Simulation summary

DFT (r2SCAN) predicts that tetragonal ordered Mg0.75Zn0.25Zr3 [P4/mmm] has a hull distance of 55 meV per atom, a cohesive energy Ec of 4.67 eV atom⁻¹, a total DOS at the Fermi energy of 0.90 per eV per atom, a bare electronic specific heat coefficient γ of 8.48 mJ/(mol K²) and a theoretical density of 5.82 g/cc.
DFT (r2SCAN) gives tetragonal Sc2TiRh5B2 [P4/mbm] a hull distance of 0.0 meV per atom, a cohesive energy Ec of 6.17 eV atom⁻¹, a total DOS at the Fermi energy of 0.21 per eV per atom, a bare electronic specific heat coefficient γ of 5.1 mJ/(mol K²) and a theoretical density of 8.36 g/cc.
r2SCAN+rVV10 gives monoclinic Ba2MgIn2Sb4 [C2/m] a hull distance of 63 meV per atom, a cohesive energy Ec of 3.25 eV atom⁻¹, a total DOS at the Fermi energy of 0.22 per eV per atom, a bare electronic specific heat coefficient γ of 4.68 mJ/(mol K²), a theoretical density of 5.93 g/cc and a formation energy E_f calculated with spin–orbit coupling (SOC) of -0.721 eV atom⁻¹.
DFT (r2SCAN) predicts that Ni2RhZn6 [P-3m1] has a hull distance of 88 meV per atom, a cohesive energy Ec of 2.83 eV atom⁻¹, a total DOS at the Fermi energy of 0.49 per eV per atom, a bare electronic specific heat coefficient γ of 10.44 mJ/(mol K²) and a theoretical density of 8.86 g/cc.
DFT (r2SCAN) gives orthorhombic ZrNbMo [Imma] a hull distance of 16 meV per atom, a cohesive energy Ec of 5.99 eV atom⁻¹, a total DOS at the Fermi energy of 0.92 per eV per atom, a bare electronic specific heat coefficient γ of 6.48 mJ/(mol K²) and a theoretical density of 8.09 g/cc.
r2SCAN+U gives Mg2FeO4 [Fd-3m] a hull distance of 147 meV per atom, a total DOS at the Fermi energy of 0.57 per eV per atom, a bare electronic specific heat coefficient γ of 9.45 mJ/(mol K²) and a theoretical density of 3.83 g/cc.
DFT (r2SCAN) gives tetragonal PrPt2B2C [I4/mmm] (remark: 4f levels left out) a hull distance of 13 meV per atom, a total DOS at the Fermi energy of 0.35 per eV per atom, a bare electronic specific heat coefficient γ of 4.92 mJ/(mol K²), a theoretical density of 11.71 g/cc and a formation energy E_f calculated with spin–orbit coupling (SOC) of -0.670 eV atom⁻¹.
DFT (r2SCAN) gives orthorhombic V7Ru5 [Cmmm] a hull distance of 5 meV per atom, a cohesive energy Ec of 5.70 eV atom⁻¹, a total DOS at the Fermi energy of 0.88 per eV per atom, a bare electronic specific heat coefficient γ of 25.0 mJ/(mol K²) and a theoretical density of 8.97 g/cc.